DFT results

[r2SCAN+D3(BJ)-ATM] ScNbO4 (space group P21/c): cell volume V (12 atoms) = 142.0 Å³
[r2SCAN+rVV10] CsKPt3Se4 (space group Fdd2): volume of the conventional unit cell (72 atoms) = 1953 Å³
[DFT-r2SCAN] Mo3NH2 (space group P-6m2): unit cell volume = 54.48 Å³, number of formula units Z = 1, volume per atom = 9.080 Å³
[PET-OMAD-S (machine-learned potential)] Y2SiGe3 (space group C2221): volume of the conventional unit cell = 492.7 Å³, number of atoms in the cell = 24, volume per atom = 20.53 Å³
[vdW-DF3-opt2] NbNiSi3 (space group Cmmm): cell volume = 287.2 Å³, number of formula units Z = 4, volume per atom = 14.36 Å³
[DFT-HSE06] Hf4W (space group I4/m): cell volume V (10 atoms) = 214.3 Å³
[SevenNet-0 (machine-learned potential)] LaZnGa2 (space group P4/mmm): conventional cell volume = 89.05 Å³, number of formula units Z = 1
[DFT-PBEsol] Ag2TlBiCl6 (space group R3): unit cell volume (hexagonal axes, 30 atoms) = 814.6 Å³